Calculated properties

## Y₄GeAsSe₂ in #10
DFT-r2SCAN results
atomic volume: 24.7 Å^3/atom

## CZTSe (001) surface in #121
RPBE results
remark: relaxed again to a volume 9% larger than its try's
RPBE adsorption energy of H: 0.94 eV
RPBE Ead(OH): 1.42 eV
RPBE ΔΔE_ads (H − OH): -0.49 eV

## spinel MnIn₂O₄
r2SCAN+U results
electron effective mass mn* (density of states): 0.25 m_e
conduction band effective density of states Nc at room temperature: 3.2e+18 per cm³
splitting between the lowest CB and the next like-spin CB: 3.57 eV
hole effective mass: 4.7 m_e
hole density-of-states effective mass: 23 m_e
valence-band effective DOS at room temperature: 2.7e+21 per cm³

## ε-Ag₃Sn (010) surface, top layer half a layer of Ag, then AgSn
DFT-r2SCAN results
surface energy per unit area: 0.80 J/m²